First-principles data

crystal	symmetry	functional	remark	net moment per formula unit [μB]
K2RuS2	Immm	r2SCAN	-	0.00
AlAsO4	Cmmm	PBE	-	0.00
Cs2RbPuBr6	P2_1/c	r²SCAN+U	-	5.0
RbPu2Br7	Cmmm	r²SCAN+rVV10	-	0.00
RbSbB2O6	Pmn2_1	r2SCAN	-	0.00
Tl3Sr2NpS6	C2/m	r²SCAN+rVV10	-	0.00
Ca2Ta2O6F	Fd-3m	r2SCAN	-	1.0
Ba3TaCuAs4	Pmc2_1	HSE06	-	0.00
Rb2NpO4	I4/mmm	r²SCAN+U	-	0.00
CsFe2As2	I4/mmm	PBEsol	other calculations of this phase find no net moment	1.55
CuGa2Te4	I-4	r²SCAN+rVV10	-	0.00
GdPtHgMg	F-43m	PBEsol+U	another spin order may be lower	7.28